Calculated properties

Task: estimate the r²SCAN result for Au2Ga2Sn in P63/mmc (remark: metallic, and in good metals electrons carry most of the heat).
Answer: B/G 3.36, speed of longitudinal sound waves 3.40 km/s, speed of sound (transverse waves) 1.57 km/s, mean sound velocity v_m 1.77 km/s, θ_D 192 K and glass limit of κ_lat 0.49 W m⁻¹ K⁻¹